Computed values

crystal & space group & case & theory & result \\
\hline
strontium europium tin fluoride (Sr2Eu2SnF10) & I4/mmm, No. 139 & - & DFT-r2SCAN & plasma frequency 0.72 eV; rms Fermi velocity 1.18 ×10⁵ m/s; resistivity times mean free path 252 ×10⁻¹⁶ Ω m²; lowest plasma frequency 0.10 eV; highest plasma frequency 0.88 eV; resistivity times mean free path along best axis 169 ×10⁻¹⁶ Ω m² \\
Hf2Mo3N6 & P63/mcm & (11-20) surface & DFT-r2SCAN & work function 3.85 eV \\
intermetallic HfZr6In5 & P2/m, No. 10 & - & DFT-r2SCAN & volume 22.1 Å³ per atom \\
calcium lanthanum manganese oxide (CaLa7Mn8O24) & Pm-3m, No. 221 & - & r2SCAN+U & site moments (Mn) 3.34 μB \\
BaSrTi2O6 & I4mm & - & DFT-r2SCAN & largest electrons' part of the Pockels coefficient 1.95 pm/V \\
La2SbS & C2/m, No. 12 & - & DFT-HSE06 & calculated band gap 0.00 eV \\
SnGe4Te5 & Immm & (103) surface, ending in GeTe over GeTe and SnTe & r2SCAN+rVV10 & tensile surface stress averaged over directions -0.3 N/m \\
LiSr2AgO4 & P4/mmm & -3% uniaxial strain along [001] & r2SCAN+rVV10 & calculated smallest direct gap 1.026 eV \\